First-principles data

## Al3 Cu1 Ni1 Pd1 Y3 (space group P-6)
r2SCAN results
conventional cell volume: 171.1 Å³
number of atoms in the cell: 9
volume per atom: 19.01 Å³

## As2 Mn1 Ni1 Sr1 (space group I-4m2)
LDA results
remark: doubtful
conventional cell volume: 172.9 Å³
number of formula units Z: 2